TcBe2 (Fd-3m); r2SCAN with the coupling to phonons; Sommerfeld coefficient γ in r2SCAN 4.41 mJ/(mol K²)
ZnInGa3 (I4mm); r2SCAN with the coupling to phonons; Sommerfeld coefficient γ in r2SCAN 7.32 mJ/(mol K²)
cubic Zr2MoTc (No. 225); r2SCAN with the coupling to phonons; Sommerfeld coefficient γ in r2SCAN 20.87 mJ/(mol K²)
trigonal RhBe3 (No. 164); r2SCAN with the coupling to phonons; Sommerfeld coefficient γ in r2SCAN 3.46 mJ/(mol K²)
orthorhombic ScMoB3 (No. 63); r2SCAN with the coupling to phonons; Sommerfeld coefficient γ in r2SCAN 2.70 mJ/(mol K²)
cubic Nb6AlTe (No. 200); r2SCAN with the coupling to phonons; Sommerfeld coefficient γ in r2SCAN 71.39 mJ/(mol K²)
thiospinel CuZr2S4; r2SCAN with the coupling to phonons; Sommerfeld coefficient γ in r2SCAN 9.52 mJ/(mol K²)
RuZn3 (P63/mmc); r2SCAN with the coupling to phonons; Sommerfeld coefficient γ in r2SCAN 5.39 mJ/(mol K²)